{"formula": "AuBiOSe", "sg": "P4/nmm", "xc": "HSE06+D3(BJ)", "unit-cell volume (8 atoms) [Å³]": 143.4}
{"formula": "Ta3NbCo4Ge4", "sg": "P-43m", "xc": "OFR2", "unit-cell volume (12 atoms) [Å³]": 179.9, "volume per atom [Å³]": 14.99}